{"compound": "tetragonal Rh5Zn", "space_group": "P4/mmm", "method": "r2SCAN meta-GGA", "distance to the convex hull [meV atom⁻¹]": 46, "cohesive energy [eV per atom]": 4.88, "D(E_F) [per eV per atom]": 1.27, "bare electronic specific heat coefficient γ [mJ/(mol K²)]": 18.00, "crystal density [g/cm^3]": 11.77}
{"compound": "monoclinic BaCaGaGeN", "space_group": "P21/m", "method": "r2SCAN meta-GGA", "distance to the convex hull [meV atom⁻¹]": 61, "cohesive energy [eV per atom]": 3.88, "D(E_F) [per eV per atom]": 0.016, "bare electronic specific heat coefficient γ [mJ/(mol K²)]": 0.20, "crystal density [g/cm^3]": 4.77}
{"compound": "monoclinic CaMg11Al", "space_group": "C2/m", "method": "r2SCAN meta-GGA", "distance to the convex hull [meV atom⁻¹]": 29, "cohesive energy [eV per atom]": 1.91, "D(E_F) [per eV per atom]": 0.39, "bare electronic specific heat coefficient γ [mJ/(mol K²)]": 12.0, "crystal density [g/cm^3]": 1.81}
{"compound": "monoclinic Pd4Au3Al2", "space_group": "C2/m", "method": "r2SCAN meta-GGA", "distance to the convex hull [meV atom⁻¹]": 86, "cohesive energy [eV per atom]": 4.24, "D(E_F) [per eV per atom]": 0.31, "bare electronic specific heat coefficient γ [mJ/(mol K²)]": 6.66, "crystal density [g/cm^3]": 12.66, "formation energy per atom including spin-orbit coupling [eV per atom]": -0.484}
{"compound": "Y2MnInC", "space_group": "P4/mmm", "method": "r2SCAN meta-GGA", "distance to the convex hull [meV atom⁻¹]": 0.0, "cohesive energy [eV per atom]": 4.82, "D(E_F) [per eV per atom]": 0.38, "bare electronic specific heat coefficient γ [mJ/(mol K²)]": 4.55, "crystal density [g/cm^3]": 5.92}
{"compound": "Tl3RhO6", "space_group": "R-3", "method": "r2SCAN meta-GGA", "distance to the convex hull [meV atom⁻¹]": 0.0, "cohesive energy [eV per atom]": 3.73, "D(E_F) [per eV per atom]": 0.08, "bare electronic specific heat coefficient γ [mJ/(mol K²)]": 1.9, "crystal density [g/cm^3]": 9.70, "formation energy per atom including spin-orbit coupling [eV per atom]": -0.829}
{"compound": "Zr3Pd7Si4", "space_group": "C2/m", "method": "r2SCAN meta-GGA", "distance to the convex hull [meV atom⁻¹]": 45, "cohesive energy [eV per atom]": 5.46, "D(E_F) [per eV per atom]": 0.49, "bare electronic specific heat coefficient γ [mJ/(mol K²)]": 16.1, "crystal density [g/cm^3]": 8.52}
{"compound": "orthorhombic Ni4PdPt5", "space_group": "Pmmm", "method": "r2SCAN meta-GGA", "distance to the convex hull [meV atom⁻¹]": 21, "cohesive energy [eV per atom]": 5.22, "D(E_F) [per eV per atom]": 0.90, "bare electronic specific heat coefficient γ [mJ/(mol K²)]": 21.3, "crystal density [g/cm^3]": 16.11, "formation energy per atom including spin-orbit coupling [eV per atom]": -0.097}
{"compound": "tetragonal Ba2NiZnN", "space_group": "P4/mmm", "method": "r2SCAN meta-GGA", "distance to the convex hull [meV atom⁻¹]": 112, "cohesive energy [eV per atom]": 3.34, "D(E_F) [per eV per atom]": 0.49, "bare electronic specific heat coefficient γ [mJ/(mol K²)]": 5.80, "crystal density [g/cm^3]": 5.69}
{"compound": "Nb3V2Rh", "space_group": "Cmmm", "method": "r2SCAN meta-GGA", "distance to the convex hull [meV atom⁻¹]": 53, "cohesive energy [eV per atom]": 5.87, "D(E_F) [per eV per atom]": 0.63, "bare electronic specific heat coefficient γ [mJ/(mol K²)]": 9.00, "crystal density [g/cm^3]": 8.54}
{"compound": "orthorhombic TiMn6Al6", "space_group": "Imm2", "method": "r2SCAN meta-GGA", "distance to the convex hull [meV atom⁻¹]": 113, "cohesive energy [eV per atom]": 3.73, "D(E_F) [per eV per atom]": 0.34, "bare electronic specific heat coefficient γ [mJ/(mol K²)]": 10.5, "crystal density [g/cm^3]": 4.70}
{"compound": "tetragonal Sc2CoRu", "space_group": "P4/mmm", "method": "r2SCAN meta-GGA", "distance to the convex hull [meV atom⁻¹]": 14, "cohesive energy [eV per atom]": 5.21, "D(E_F) [per eV per atom]": 0.51, "bare electronic specific heat coefficient γ [mJ/(mol K²)]": 4.84, "crystal density [g/cm^3]": 6.49}
{"compound": "monoclinic Y6AsP5", "space_group": "C2/m", "method": "r2SCAN meta-GGA", "distance to the convex hull [meV atom⁻¹]": 2, "cohesive energy [eV per atom]": 5.57, "D(E_F) [per eV per atom]": 0.07, "bare electronic specific heat coefficient γ [mJ/(mol K²)]": 2.2, "crystal density [g/cm^3]": 4.55}
{"compound": "hexagonal BaAuAs", "space_group": "P63/mmc", "method": "r2SCAN+rVV10", "distance to the convex hull [meV atom⁻¹]": 0.0, "cohesive energy [eV per atom]": 4.11, "D(E_F) [per eV per atom]": 0.03, "bare electronic specific heat coefficient γ [mJ/(mol K²)]": 0.24, "crystal density [g/cm^3]": 8.38, "formation energy per atom including spin-orbit coupling [eV per atom]": -1.082}
{"compound": "rhombohedral Ba2Ag6ZnSn", "space_group": "R-3m", "method": "r2SCAN meta-GGA", "distance to the convex hull [meV atom⁻¹]": 81, "cohesive energy [eV per atom]": 2.81, "D(E_F) [per eV per atom]": 0.33, "bare electronic specific heat coefficient γ [mJ/(mol K²)]": 7.7, "crystal density [g/cm^3]": 7.07, "formation energy per atom including spin-orbit coupling [eV per atom]": -0.211}
{"compound": "monoclinic Bi2SbSe4", "space_group": "C2/m", "method": "r2SCAN+rVV10", "distance to the convex hull [meV atom⁻¹]": 129, "cohesive energy [eV per atom]": 2.92, "D(E_F) [per eV per atom]": 0.28, "bare electronic specific heat coefficient γ [mJ/(mol K²)]": 4.62, "crystal density [g/cm^3]": 6.75, "formation energy per atom including spin-orbit coupling [eV per atom]": -0.197}
{"compound": "CaPt2Al", "space_group": "P63/mmc", "method": "r2SCAN meta-GGA", "distance to the convex hull [meV atom⁻¹]": 130, "cohesive energy [eV per atom]": 5.26, "D(E_F) [per eV per atom]": 0.35, "bare electronic specific heat coefficient γ [mJ/(mol K²)]": 3.28, "crystal density [g/cm^3]": 9.86, "formation energy per atom including spin-orbit coupling [eV per atom]": -0.965}
{"compound": "tetragonal Tm5Ir3", "space_group": "P4/ncc", "method": "r2SCAN meta-GGA", "remark": "4f levels left out", "distance to the convex hull [meV atom⁻¹]": 0.0, "D(E_F) [per eV per atom]": 0.56, "bare electronic specific heat coefficient γ [mJ/(mol K²)]": 10.56, "crystal density [g/cm^3]": 13.28, "formation energy per atom including spin-orbit coupling [eV per atom]": -0.989}
{"compound": "Sc3Co", "space_group": "Pnma", "method": "r2SCAN meta-GGA", "distance to the convex hull [meV atom⁻¹]": 27, "cohesive energy [eV per atom]": 4.32, "D(E_F) [per eV per atom]": 1.07, "bare electronic specific heat coefficient γ [mJ/(mol K²)]": 10.08, "crystal density [g/cm^3]": 3.95}
{"compound": "trigonal CeAl2Ge2", "space_group": "P-3m1", "method": "r2SCAN meta-GGA", "distance to the convex hull [meV atom⁻¹]": 0.0, "cohesive energy [eV per atom]": 4.29, "D(E_F) [per eV per atom]": 0.44, "bare electronic specific heat coefficient γ [mJ/(mol K²)]": 5.25, "crystal density [g/cm^3]": 5.12}
{"compound": "tetragonal Sr4PtAsO", "space_group": "I4mm", "method": "r2SCAN+rVV10", "distance to the convex hull [meV atom⁻¹]": 83, "cohesive energy [eV per atom]": 4.40, "D(E_F) [per eV per atom]": 0.34, "bare electronic specific heat coefficient γ [mJ/(mol K²)]": 5.60, "crystal density [g/cm^3]": 5.69, "formation energy per atom including spin-orbit coupling [eV per atom]": -1.547}
{"compound": "tetragonal Hf2TiAgC", "space_group": "P4/mmm", "method": "r2SCAN meta-GGA", "distance to the convex hull [meV atom⁻¹]": 94, "cohesive energy [eV per atom]": 5.99, "D(E_F) [per eV per atom]": 0.40, "bare electronic specific heat coefficient γ [mJ/(mol K²)]": 4.70, "crystal density [g/cm^3]": 10.4, "formation energy per atom including spin-orbit coupling [eV per atom]": -0.419}
{"compound": "monoclinic Zr2GaSn", "space_group": "P21/m", "method": "r2SCAN meta-GGA", "distance to the convex hull [meV atom⁻¹]": 57, "cohesive energy [eV per atom]": 5.02, "D(E_F) [per eV per atom]": 0.42, "bare electronic specific heat coefficient γ [mJ/(mol K²)]": 3.96, "crystal density [g/cm^3]": 7.30, "formation energy per atom including spin-orbit coupling [eV per atom]": -0.650}
{"compound": "orthorhombic Cu3As", "space_group": "Pmmn", "lab value": "Cu3As (domeykite, I-43d): density = 7.81 g/cm³", "method": "r2SCAN meta-GGA", "distance to the convex hull [meV atom⁻¹]": 61, "cohesive energy [eV per atom]": 3.58, "D(E_F) [per eV per atom]": 0.19, "bare electronic specific heat coefficient γ [mJ/(mol K²)]": 1.80, "crystal density [g/cm^3]": 8.60}